Within r2SCAN+rVV10, the (021) surface of Ba2HfTe4 (space group Pbam) (remark: perhaps lowered by a distortion) is found to have a surface formation energy of 0.43 J/m2.

A (001) slab of MoPt2-type VPt2 (Pt-terminated, with V beneath) was studied in r2SCAN meta-GGA, where its surface formation energy equals 2.20 J/m2.

Within r2SCAN+rVV10, a (100) slab of ordered W0.75Mo0.25 (space group Pm-3n, #223) is found to have a surface formation energy of 3.84 J/m2.

Within r2SCAN meta-GGA, a (001) slab of CaPd2Ga2 (space group P4/nmm, #129) is found to have a surface formation energy of 1.06 J/m2.

The (110) surface of MoNiCu2 (space group P4mm) (3.7 Å film) was studied in r2SCAN meta-GGA, where its surface formation energy equals 2.18 J/m2.

Within HISS, a (110) slab of Ba4CaAg (space group P4/mmm, #123) (thickness t = 8.7 Å) (remark: doubtful: it includes the strain energy of another functional's geometry) is found to have a surface formation energy of 0.32 J/m2.

A (13-1) slab of V5C2 (space group C2/m, #12) was studied in r2SCAN meta-GGA, where its surface formation energy equals 2.98 J/m2.

A (10-1) slab of ordered K0.5Na0.5SbSeS (space group P1, #1) was studied in r2SCAN+rVV10, where its surface formation energy equals 0.26 J/m2.